First-principles data

With r²SCAN with spin–orbit coupling, we obtain for IrSc2O6 (P42/mnm) a MAE/V of -7.36 MJ/m³ and a magneto-crystalline anisotropy energy E_MCA of -4.8 meV per magnetic atom.
With r²SCAN, we obtain for Cr3KS3 (Fmmm) a plasma energy (minimum over polarisation directions) of 0.65 eV, a ratio of the second-largest to the largest principal plasma energy of 1, a fraction of incident solar radiation absorbed by a flat surface of 70 %, a daylight transmittance at a film thickness of 200 nm of 2 %, a plasmonic figure of merit −ε′/ε″ at 555 nm of 0.00 and a reflectivity R(λ = 555 nm) of 20 %.
With r²SCAN, we obtain for Ti2Mn2Rh2GeSi (P-4m2) an electric field gradient Vzz at Ge of 0.165 ×10²¹ V/m², an asymmetry parameter of the electric field gradient at Ge of 0.00, an abs(CQ) for Ge of 0.781 MHz, a highest pure quadrupole resonance frequency of germanium of 0.130 MHz, an electric field gradient Vzz at Si of -0.038 ×10²¹ V/m² and an asymmetry parameter of the electric field gradient at Si of 0.00.
With r²SCAN, we obtain for tetragonal AgO a modulus of rigidity of 22.8 GPa, an elastic modulus (E) of 62.5 GPa, a Poisson's ratio ν of 0.37, a ρ_calc of 7.65 g/cm³, a bulk modulus of 81.8 GPa and an elastic anisotropy (universal index) of 0.88. As measured, AgO (P21/c) has a density of 7.4 g/cm³ (pycnometer).
With r²SCAN+rVV10, we obtain for Zr3B2P8O24F10(001) surface (P-1) a surface energy per unit area of 0.2 J/m².
Calculations on Zn2HgMgTe4 (I-42m) with GGA-PBEsol yield a lowest zone-center optical phonon frequency (negative if imaginary) of 35.77 cm-1.
Calculations on CuIrFe2 (Cmmm) with r²SCAN yield a ΔEf of 0.0 eV/atom.
Calculations on Ca3LaAl8 (P3m1) with r²SCAN yield a reflectance at a wavelength of 450 nm of 61 %, a reflectance at a wavelength of 550 nm of 61 %, a reflectance at a wavelength of 633 nm of 61 % and a reflectance at a wavelength of 650 nm of 61 %.
With r²SCAN, we obtain for LiAg2Al (Fm-3m) (remark: metallic, and in good metals electrons carry most of the heat) an electronic thermal conductivity κe at 300 K estimated using the Wiedemann-Franz law of 150 W/mK, a bulk-to-shear modulus ratio of 2.24, a vl of 4.43 km/s, a vt of 2.35 km/s, a Debye-averaged speed of sound of 2.62 km/s, a ΘD of 313 K and a minimum lattice contribution to the thermal conductivity of 0.82 W/mK.
With r²SCAN, we obtain for Pb8InRb5 (R-3m) a ΔEf of -0.3 eV/atom.
With r²SCAN, we obtain for CuNi4Y (F-43m) a ΔEf of -0.2 eV/atom.
With r²SCAN+rVV10, we obtain for Bi3YLa2 (I4/mmm) a V/N of 35 A^3/atom.